Calculated properties

1. Br1 Cl1 I1 Pu1 (space group Imm2, no. 44): r²SCAN+rVV10 band center ε_4p − E_VBM of occupied Br states -2.97 eV, Cl 3p PDOS per atom integrated over occupied states 5.3, band center ε_3p − E_VBM of occupied Cl states -3.44 eV
2. As2 S1 Se2 (space group R3m, no. 160): r²SCAN+rVV10 band center ε_3p − E_VBM of occupied S states -3.17 eV
3. Ag1 Al1 Br2 Cl2 (space group P1, no. 1): r²SCAN+rVV10 band center ε_3p − E_VBM of occupied Cl states -2.60 eV
4. Ag1 As1 Pb1 S3 (space group P2₁/c, no. 14): DFT (r2SCAN) band center ε_4s − E_VBM of occupied As states -10.65 eV, As 4p PDOS per atom integrated over occupied states 2.8, S 3p PDOS per atom integrated over occupied states 4.6, band center ε_3p − E_VBM of occupied S states -2.72 eV
5. Pb1 Sr3 Te4 (space group Pmmm, no. 47): r²SCAN+rVV10 band center ε_5p − E_VBM of occupied Te states -1.30 eV
6. K1 Na1 Pa1 Te3 (space group P2₁/m, no. 11): r²SCAN+rVV10 band center ε_5s − E_VBM of occupied Te states -10.59 eV, Te 5p PDOS per atom integrated over occupied states 4.7, band center ε_5p − E_VBM of occupied Te states -2.17 eV
7. Br6 Ir1 Pb1 Rb1 (space group P3̄1c, no. 163): r²SCAN+rVV10 band center ε_5d − E_VBM of occupied Ir states -2.21 eV, Br 4p PDOS per atom integrated over occupied states 5.4, band center ε_4p − E_VBM of occupied Br states -2.61 eV
8. Ba1 Hf1 S2 Se1 (space group P4/mmm, no. 123): r²SCAN+rVV10 band center ε_3p − E_VBM of occupied S states -2.52 eV